Computed values

Cd3Hg2SeTe4 (I-4m2, No. 119); r²SCAN; enthalpy of formation -0.42 eV/atom
La4PdPt2 (C2/m, No. 12); r²SCAN; Fermi-level DOS including spin-orbit effects 0.66 per eV per atom